Q: What does MACE-MPA-0 (machine-learned potential) give for Mn3Fe4 [R3m, No. 160] (remark: not the ground state)?
A: The cell volume V (hexagonal axes, Z = 3) is 226.3 Å³.

Q: What does DFT-r2SCAN give for Cr3WCu4Al4 [I4mm, No. 107]?
A: The cell volume V is 306.8 Å³ and the number of formula units Z is 2.

Q: What does DFT-PBEsol give for VO2 [Cmcm]?
A: The unit cell volume (Z = 8) is 274.9 Å³ and the volume per atom is 11.45 Å³.

Q: What does optB88-vdW give for BaHfN2 [P4/nmm, No. 129]?
A: The unit-cell volume is 145.2 Å³, the number of formula units Z is 2 and the volume per atom is 18.15 Å³.

Q: What does DFT-PBEsol give for BaLaCu2As2 [P-3m1, No. 164]?
A: The cell volume V (Z = 1) is 134.4 Å³.

Q: What does DFT-r2SCAN give for FeCo2B [Pnma, No. 62]?
A: The unit cell volume (16 atoms) is 152.2 Å³.

Q: What does r2SCAN+rVV10 give for UPu2Cl8 [C2/m, No. 12]?
A: The cell volume is 529.3 Å³ and the number of atoms in the cell is 22.

Q: What does PET-OMat-S (machine-learned potential) give for ScCdGa [P-6m2, No. 187]?
A: The unit-cell volume (3 atoms) is 60.15 Å³.

Task: estimate the DFT-r2SCAN result for W3TaB4 [Amm2, No. 38].
Answer: unit cell volume 169.2 Å³, number of atoms in the cell 16 and volume per atom 10.57 Å³

Task: estimate the r2SCAN+rVV10 result for Na2LiAlF6 [Pnma].
Answer: cell volume V (Z = 4) 452.4 Å³

Q: What does r2SCAN+rVV10 give for K2Ag2MgCl6 [R-3m, No. 166]?
A: The conventional cell volume (hexagonal axes) is 907.8 Å³, the number of formula units Z is 3 and the volume per atom is 27.51 Å³.

Q: What does DFT-r2SCAN give for YCuSe2 [P2/m, No. 10]?
A: The volume of the conventional unit cell (Z = 2) is 185.0 Å³ and the volume per atom is 23.12 Å³.

Task: estimate the DFT (LDA) result for CaF2-type CoSi2.
Answer: unit cell volume 146.6 Å³ and number of atoms in the cell 12

Task: estimate the DFT-r2SCAN result for La2Ni4CoSi3 [P-4m2].
Answer: unit cell volume 160.4 Å³, number of atoms in the cell 10 and volume per atom 16.04 Å³

Q: What does DFT (LDA) give for Pb2HfTiO6 [Fm-3m]?
A: The unit cell volume is 505.0 Å³, the number of atoms in the cell is 40 and the volume per atom is 12.62 Å³.

Task: estimate the DFT-r2SCAN result for Ra2AuHg [Fm-3m, No. 225].
Answer: volume of the conventional unit cell (Z = 4) 588.8 Å³

Task: estimate the MACE-MPA-0 (machine-learned potential) result for ordered MnCo2Si0.5Ge0.5 [P4/mmm, No. 123].
Answer: unit cell volume 91.25 Å³ and number of atoms in the cell 8

Task: estimate the DFT-r2SCAN result for NiPd3 [P-3m1, No. 164].
Answer: volume of the conventional unit cell (Z = 3) 169.7 Å³ and volume per atom 14.14 Å³

Q: What does r2SCAN+U+rVV10 give for RbKCoCl4 [P21/m]?
A: The cell volume (Z = 2) is 400.3 Å³.

Q: What does DFT-r2SCAN give for Hf4Te3Se3S2 [P3m1, No. 156]?
A: The cell volume is 341.8 Å³, the number of formula units Z is 1 and the volume per atom is 28.48 Å³.

Q: What does DFT-r2SCAN give for HfSnN2 [R3m, No. 160]?
A: The volume of the unit cell (hexagonal axes, Z = 3) is 194.3 Å³.

Task: estimate the DFT-r2SCAN result for CaGd2H6 [I4/mmm].
Answer: conventional cell volume (Z = 2) 225.5 Å³

Q: What does SevenNet-0 (machine-learned potential) give for Nb5Cr4Al [P4/mmm, No. 123]?
A: The conventional cell volume (10 atoms) is 152.8 Å³.

Q: What does PET-OMAD-S (machine-learned potential) give for In3GaS4 [I422]?
A: The unit cell volume (16 atoms) is 367.1 Å³ and the volume per atom is 22.94 Å³.